{"formula": "EuRuAs", "sg": "P4/nmm", "xc": "LDA (VWN)", "magnetization M [μ_B/atom]": 2.4}
{"formula": "TiTaNiPt", "sg": "P4mm, no. 99", "xc": "r²SCAN", "absolute value of the nuclear quadrupole coupling constant of tantalum [MHz]": 600, "frequency of the uppermost Ta NQR line [MHz]": 129, "Vzz(Ni) [×10²¹ V/m²]": -4.04, "Ni-site field-gradient asymmetry parameter": 0.00, "absolute value of the nuclear quadrupole coupling constant of nickel [MHz]": 15.8, "frequency of the uppermost Ni NQR line [MHz]": 7.91}
{"formula": "P63/mmc AuSn(10-10) on P42/mnm MnO2(100)", "xc": "r²SCAN+rVV10", "remark": "this method failed a lab check: work of separation", "interfacial work of separation [J m-2]": 1.47}
{"formula": "Mg14.29Al28.57O57.14 glass", "case": "Cl dopant on an O site (ClO), arithmetic mean over sites", "xc": "HSE06", "remark": "this method missed its lab check; a learned potential made the glass; only 2 of 6 sites gave a value", "vertical trap level above the valence band edge for q = 0 → +1 [eV]": 2.58, "vertical charge transition level below the CBM, charge 0 to +1 [eV]": 2.46}
{"formula": "KBiGeS4", "sg": "P21/c", "xc": "r²SCAN+rVV10", "hole effective mass along [010] [m_0]": 1.2, "effective mass of holes at an angle of 31° to [101] [m_0]": 3.2, "effective mass of holes at an angle of 18° to [10−1] [m_0]": 7.0}
{"formula": "BaHfN2(001) [P4/nmm]/ZnS(110) [F-43m] stack", "xc": "r²SCAN+rVV10", "interfacial work of separation [J m-2]": 0.33, "minimum atom–atom distance between film and substrate [angstrom]": 3.24, "interface dipole barrier [eV]": -1.20}
{"formula": "Na3Y3NpS8", "sg": "R-3m, no. 166", "xc": "r²SCAN", "energy above hull (E_hull) [meV per atom]": 14, "cohesive energy per atom [eV atom⁻¹]": 4.99, "theoretical density [g/cm3]": 3.77, "energy of formation including the spin-orbit interaction [eV atom⁻¹]": -2.079}
{"formula": "ZnSb2O6(101) [P42/mnm]/TeO3(01-12) [R-3c] stack, fit 2", "xc": "r²SCAN+rVV10", "interfacial work of separation [J m-2]": 2.27, "minimum atom–atom distance between film and substrate [angstrom]": 1.92, "interface dipole barrier [eV]": -1.12}
{"formula": "Cs3SbTe4", "sg": "I-43m, no. 217", "xc": "r²SCAN+rVV10 shifted to the HSE06 gap", "direct optical absorption coefficient α at λ = 589 nm [per μm]": 2.0, "maximum theoretical PV efficiency for a 0.5-micrometer-thick absorber (direct absorption only) [%]": 16.7}
{"formula": "Nb2PdAl", "sg": "P4/mmm", "xc": "r²SCAN", "avg. Bader charge (Nb) [e]": 0.48, "avg. Bader charge (Pd) [e]": -1.66, "avg. Bader charge (Al) [e]": 0.71}
{"formula": "MgS", "sg": "I4cm", "xc": "r²SCAN", "calculated smallest direct band-gap energy Eg,dir [eV]": 3.98}
{"formula": "amorphous Ge25Ga20As6Se49", "xc": "r²SCAN+rVV10", "remark": "a learned potential made the glass", "high-frequency dielectric constant ε∞": 9.91, "zero-frequency dielectric constant": 17.5}
{"formula": "Mg3Hf2ZrN6", "sg": "C2/m, no. 12", "xc": "r²SCAN", "cv at 298 K [J/g·K]": 0.376}
{"formula": "Y2Ni3AgSn4", "sg": "P-4m2, no. 115", "xc": "r²SCAN", "free-carrier plasma energy without interband screening [eV]": 4.80, "lowest principal unscreened plasma frequency [eV]": 4.39, "lowest plasmon energy [eV]": 14.24, "solar energy absorption of an opaque layer [%]": 44, "VLT (10 nm film) [%]": 32, "width of the hyperbolic region [eV]": 0.00}
{"formula": "ZrNiPdGa", "sg": "F-43m, no. 216", "xc": "r²SCAN", "DOS at the Fermi level [per eV per atom]": 0.72}
{"formula": "La6SbTe3S2", "sg": "C2/m", "xc": "r²SCAN+rVV10", "avg. Bader vol. (La) [Å3]": 24.2, "avg. Bader vol. (Sb) [Å3]": 41.2, "avg. Bader vol. (Te) [Å3]": 42.1, "avg. Bader vol. (S) [Å3]": 29.7}
{"formula": "LiCa2Zn2P3", "sg": "P63/mmc, no. 194", "xc": "r²SCAN", "avg. Bader vol. (Li) [Å3]": 3.3, "avg. Bader vol. (Ca) [Å3]": 13.7, "avg. Bader vol. (Zn) [Å3]": 14.3, "avg. Bader vol. (P) [Å3]": 31.0}
{"formula": "rutile GeO2", "sg": "P42/mnm", "case": "+2.25% shear strain between [001] and [110]", "xc": "rigid-ion Morse (force field)", "frequency of the lowest Γ-point optical mode (negative values denote imaginary frequencies) [cm^-1]": 215.0}
{"formula": "YMn3In9", "sg": "C2/m", "xc": "GGA-PBEsol", "magnetization M [μ_B/atom]": 0.6}
{"formula": "ordered W0.25Mo0.75", "sg": "Fm-3m, no. 225", "xc": "r²SCAN", "shear modulus of elasticity [GPa]": 137, "E-modulus [GPa]": 354, "Poisson ratio": 0.29, "theoretical density [g/cm3]": 12.5, "B [GPa]": 285, "universal anisotropic index": 0.19}
{"formula": "CuGaTe2(110) [I-42d]/AlSb(110) [F-43m] heterointerface", "xc": "r²SCAN+rVV10 with dielectric-dependent hybrid r²SCAN band edges", "remark": "this method missed its lab check", "conduction band offset ΔEc (positive if lower in the substrate) [eV]": -0.35}
{"formula": "H2SeCl", "sg": "P1, no. 1", "xc": "rVV10", "frequency of the lowest Γ-point optical mode (negative values denote imaginary frequencies) [cm^-1]": 35.14}
{"formula": "Pd2PtIn3", "sg": "P-3m1, no. 164", "xc": "LDA", "ΔEf [eV atom⁻¹]": -0.5}
{"formula": "BiMn4Se8", "sg": "R-3m, no. 166", "xc": "r²SCAN+rVV10", "ρλ along the worst axis [×10⁻¹⁶ Ω m²]": 62.6, "spin polarisation of the current [%]": 100}
{"formula": "B19 TiPt", "sg": "Pmma, no. 51", "case": "+1.12% shear, axes [100] and [010]", "xc": "GGA-PBEsol", "DOS within ~0.2 eV of EF [states/eV per atom]": 0.984, "average Fermi velocity [10⁵ m/s]": 3.426, "strain energy [meV per atom]": 0.449, "τ_shear [GPa]": 0.837}
{"formula": "ZrPdAu2", "sg": "Pmmn, no. 59", "xc": "r²SCAN", "ΔEf [eV atom⁻¹]": -0.7}
{"formula": "68B2O3–32Y2O3 glass (mol%)", "xc": "r²SCAN+rVV10", "remark": "a learned potential made the glass", "harmonic phonon specific heat at 100 K [J/g·K]": 0.246, "harmonic phonon specific heat at 150 K [J/g·K]": 0.367, "harmonic phonon specific heat at 200 K [J/g·K]": 0.466, "harmonic phonon specific heat at 250 K [J/g·K]": 0.548, "harmonic phonon specific heat at 300 K [J/g·K]": 0.617, "harmonic phonon specific heat at 400 K [J/g·K]": 0.725}
{"formula": "c-BN", "case": "S–S complex (SN–SN)", "xc": "PBE0", "binding energy of the complex for S_N^• + S_N^• ⇌ (S_N-S_N)^•• (isolated defects minus complex) [eV]": -0.73}
{"formula": "Ca7BiZr8(BO3)16", "sg": "P-1, no. 2", "case": "(01-1) facet", "xc": "r²SCAN", "remark": "may be polar", "surface formation energy [J m-2]": 0.7}
{"formula": "BaCu3InS4", "sg": "Ama2, no. 40", "xc": "AM05", "conduction-band effective mass [m_0]": 0.21}
{"formula": "ZrTaC2", "sg": "R-3m, no. 166", "xc": "r²SCAN", "electron-phonon coupling parameter λep": 0.58, "proportion of the total e-ph coupling strength λ carried by the three lowest-lying branches [%]": 43, "superconducting critical temperature Tc [K]": 4.2, "anisotropic superconducting transition temperature [K]": 4.4, "critical temperature Tc estimated with McMillan's equation [K]": 5.1, "superconducting transition temperature from the Allen–Dynes formula [K]": 5.2}
{"formula": "LiTl2VCl5", "sg": "Cmc21", "xc": "r²SCAN+U+rVV10", "energy above hull (E_hull) [meV per atom]": 30, "theoretical density [g/cm3]": 4.75, "energy of formation including the spin-orbit interaction [eV atom⁻¹]": -1.458}